Computed values

PET-MAD-S 1.6 (machine-learned potential) predicts that In3NPSb (P3m1) has a unit cell volume (Z = 1) of 147.9 Å³.

DFT-PBEsol predicts that Cd4 S4 Se1 Zn1 (R3m) has a unit cell volume (hexagonal axes) of 729.3 Å³ and a number of formula units Z of 3.

r2SCAN+rVV10 gives Ge1 Hf2 N2 O3 (Cmc2_1) a volume of the conventional unit cell (32 atoms) of 417.7 Å³ and a volume per atom of 13.05 Å³.

MACE-MPA-0 (machine-learned potential) predicts that TaNbWSi6 (Fmm2) has a unit cell volume of 508.0 Å³ and a number of formula units Z of 4.